Computed values

At the DFT-PBEsol level, YPTe (P21/m) shows a unit cell volume (6 atoms) of 138.3 Å³ and a volume per atom of 23.05 Å³.
At the DFT-PBEsol level, Ca2Ag4Sn3Ge (Amm2) shows a unit cell volume of 456.9 Å³, a number of atoms in the cell of 20 and a volume per atom of 22.85 Å³.
According to DFT-r2SCAN, PuCsCl₆ (Pmmn, no. 59) has a cell volume of 579.8 Å³ and a number of formula units Z of 2.
At the MS0 level, Ti₄CN₃ (Cmmm, no. 65) shows a unit cell volume (16 atoms) of 155.1 Å³.
According to r2SCAN+rVV10, PaTlKCl₆ (P3̄1c, no. 163) has a conventional cell volume (18 atoms) of 611.1 Å³.
At the DFT-r2SCAN level, Hf₄La₃RbSb₂Te₂O₂₄ (P3̄, no. 147) shows a cell volume V (Z = 1) of 545.8 Å³.
At the DFT (LDA) level, CoCO3 (R-3c) shows a unit cell volume (hexagonal axes) of 252.3 Å³, a number of formula units Z of 6 and a volume per atom of 8.410 Å³.
According to r2SCAN+rVV10, Mo₃Sb₅Te₂ (I4/mmm, no. 139) has a unit cell volume of 882.0 Å³, a number of atoms in the cell of 40 and a volume per atom of 22.05 Å³.
According to CHGNet 0.3.0 (machine-learned potential), chalcopyrite silver gallium sulfide has a volume of the conventional unit cell of 352.8 Å³ and a number of atoms in the cell of 16.
At the AM05 level, cadmium sulfide (P6₃/mmc, no. 194) shows a unit cell volume of 80.89 Å³ and a number of formula units Z of 2.
According to SevenNet-l3i5 (machine-learned potential), M-fergusonite lutetium niobate has a volume of the conventional unit cell of 291.1 Å³ and a number of atoms in the cell of 24.
According to PET-OMat-S+D3(BJ) (machine-learned potential), Ga₅P₂As₂Sb (R3m, no. 160) has a conventional cell volume (hexagonal axes) of 687.4 Å³ and a number of formula units Z of 3.
At the DFT-r2SCAN level, NbTaC₂ (R3̄m, no. 166) shows a conventional cell volume (hexagonal axes, 12 atoms) of 134.3 Å³.
According to OFR2, Ni₃₁Si₁₂ (P321, no. 150) has a cell volume V of 457.1 Å³ and a number of formula units Z of 1.
At the DFT-r2SCAN level, MoTiSi (Fmmm, no. 69) shows a volume of the conventional unit cell of 354.5 Å³, a number of formula units Z of 8 and a volume per atom of 14.77 Å³.
According to DFT-r2SCAN, Zn₇Ni₃ (C2/m, no. 12) has a unit cell volume of 247.8 Å³ and a number of formula units Z of 2.
According to DFT-PBEsol, Zn₂CdMgSe₄ (P3m1, no. 156) has a cell volume (16 atoms) of 394.9 Å³.
According to DFT-r2SCAN, Mo2Ni5Ir2 (P-1) has a volume of the conventional unit cell (Z = 1) of 112.1 Å³.
At the DFT-HSE06 level, BiCsF₄ (P6₃/mmc, no. 194) shows a cell volume of 245.2 Å³ and a number of formula units Z of 2.
According to DFT-r2SCAN, Heusler Pd2TiSn (Fm-3m) has a cell volume V of 264.3 Å³ and a number of formula units Z of 4.
According to SevenNet-l3i5 (machine-learned potential), TlKCl₂ (P4/mmm, no. 123) has a cell volume V of 136.0 Å³, a number of atoms in the cell of 4 and a volume per atom of 34.00 Å³.
According to DFT-r2SCAN, CsRb(SCN)2 (P1) has a unit cell volume of 207.7 Å³ and a number of atoms in the cell of 8.
At the DFT-r2SCAN level, YNiCuGe2 (I-4m2) shows a volume of the unit cell of 162.6 Å³ and a number of formula units Z of 2.
At the DFT-r2SCAN level, Ir₃V₃Ge₂Si (P6̄2m, no. 189) shows a conventional cell volume (9 atoms) of 130.8 Å³ and a volume per atom of 14.54 Å³.
At the BEEF-vdW level, AuKSe₂ (P4/mbm, no. 127) shows a conventional cell volume (8 atoms) of 237.4 Å³ and a volume per atom of 29.68 Å³.
At the PET-OMAD-S (machine-learned potential) level, Pd2AsPBr2 (P21) (remark: doubtful: it relaxed to a cell whose proportions differ from the given one's by over 8%) shows a unit-cell volume of 246.2 Å³ and a number of formula units Z of 2.
According to DFT-HSE06, Ag2SnGeBr6 (R3) has a cell volume V (hexagonal axes) of 1011 Å³ and a number of atoms in the cell of 30.
According to PET-OMat-S+D3(BJ) (machine-learned potential), AlB₅N₅P (Cm, no. 8) has a conventional cell volume (24 atoms) of 289.7 Å³.
At the DFT (LDA) level, C15b Ni₄LaMg shows a unit cell volume of 335.8 Å³ and a number of atoms in the cell of 24.
At the optB88-vdW level, SiSb₄Se₇ (P3̄m1, no. 164) shows a cell volume (12 atoms) of 328.6 Å³.
According to DFT-r2SCAN, Si₂As₂O (Cmc2₁, no. 36) has a unit cell volume of 407.1 Å³, a number of atoms in the cell of 20 and a volume per atom of 20.36 Å³.
According to DFT-HSE06, NbAlMg₂O₆ (I4/m, no. 87) has a unit cell volume (20 atoms) of 203.9 Å³.